Calculated properties

Q: What does MACE-MPA-0 (machine-learned potential) give for Na3Li2InO4 in C2 (remark: doubtful: the cell and its end members may not have kept one structure)?
A: The E_mix (ref. Li5InO4 and Na5InO4, both C2/m) is 60.39 meV per atom.